| formula | symmetry | theory | remark | magnetic moment [μB/formula unit] |
|---|---|---|---|---|
| tetragonal CoFe3Ni12 | P4/mmm | PBEsol | another spin order may be lower | 17.76 |